Q: What does r²SCAN give for Ba2IrGa3 (P63/mmc)?
A: The volume of the conventional unit cell is 291.8 Å³ and the number of atoms in the cell is 12.

Task: estimate the PET-OMAD-S (machine-learned potential) result for Ba2Hf2SiCl5 (Immm).
Answer: cell volume V 505.7 Å³, number of atoms in the cell 20 and volume per atom 25.28 Å³

Task: estimate the r²SCAN+rVV10 result for WReS2Se2 (P-6m2).
Answer: unit-cell volume (Z = 1) 113.8 Å³

Q: What does PET-OMat-S (machine-learned potential) give for hexagonal barium bromide?
A: The volume of the unit cell is 318.1 Å³ and the number of formula units Z is 3.

Q: What does r²SCAN give for Sc4GeCAs (I4mm)?
A: The unit cell volume (Z = 2) is 263.6 Å³.

Task: estimate the r²SCAN result for LiMnRu8 (P-6m2).
Answer: volume of the unit cell (10 atoms) 136.0 Å³

Task: estimate the BEEF-vdW result for In13C2 (R-3m).
Answer: cell volume (hexagonal axes) 1386 Å³, number of formula units Z 3 and volume per atom 30.80 Å³

Task: estimate the PET-OMat-S (machine-learned potential) result for TiNbRu2 (P4/mmm).
Answer: volume of the conventional unit cell 61.26 Å³ and number of atoms in the cell 4